Calculated properties

With DFT-PBEsol, we obtain for V8Ag [I4/mmm] a cell volume of 241.1 Å³ and a number of atoms in the cell of 18.

With PET-OMAD-S (machine-learned potential), we obtain for zinc-blende BeSe [F-43m] a cell volume (Z = 4) of 135.1 Å³.

With PET-OMat-S (machine-learned potential), we obtain for Ta3W2V [P4/mmm, no. 123] a cell volume (6 atoms) of 100.3 Å³ and a volume per atom of 16.72 Å³.

Calculations on Al4B4N4As3P [P-6m2, no. 187] with PBE+D3(BJ) yield a cell volume (Z = 1) of 235.1 Å³.